When stibioclaudetite (AsO3Sb) is calculated with r²SCAN+D4, the unit cell volume (20 atoms) is 322.0 Å³ and the volume per atom is 16.10 Å³.
We ran rVV10 on NbS4Te (C2/m, monoclinic) and found that its unit cell volume is 275.8 Å³ and its number of formula units Z is 2.
We ran r²SCAN on CoSi2Zr2 (C2/m, monoclinic) and found that its unit cell volume is 320.0 Å³, its number of atoms in the cell is 20 and its volume per atom is 16.00 Å³.
When Sc2TiO5 (Cmcm) is calculated with HSE06, the unit cell volume is 397.1 Å³, the number of atoms in the cell is 32 and the volume per atom is 12.41 Å³.
When HfIn2Rh4Si (P4/mmm, tetragonal) is calculated with r²SCAN, the unit cell volume (8 atoms) is 125.1 Å³.
When MoAu4 (I4/m) is calculated with PBEsol, the unit cell volume (10 atoms) is 165.6 Å³.
We ran PET-OMAD-S (machine-learned potential) on Ag2Ba2CSe (P-6m2, hexagonal) and found that its unit cell volume is 145.7 Å³, its number of formula units Z is 1 and its volume per atom is 24.28 Å³.
When AlInN3Sc (P3m1, trigonal) is calculated with PET-MAD-S 1.6 (machine-learned potential), the unit cell volume is 64.15 Å³ and the number of formula units Z is 1.
We ran PET-OMat-S+D3(BJ) (machine-learned potential) on elpasolite Cs2F6GaK and found that its unit cell volume (40 atoms) is 744.7 Å³ and its volume per atom is 18.62 Å³.
When Rh3Ni2 (R-3m) is calculated with PBEsol, the unit cell volume (hexagonal axes) is 187.1 Å³ and the number of formula units Z is 3.
We ran r²SCAN on Bi2S3 (P-421c, tetragonal) and found that its unit cell volume is 601.0 Å³, its number of atoms in the cell is 20 and its volume per atom is 30.05 Å³.
When BiCoLa4 (C2/c, monoclinic) is calculated with r²SCAN, the unit cell volume (Z = 4) is 756.0 Å³.